DFT results

When Y3ScO (space group Pm-3m) is calculated with DFT-PBEsol, the unit cell volume is 110.6 Å³ and the number of atoms in the cell is 5.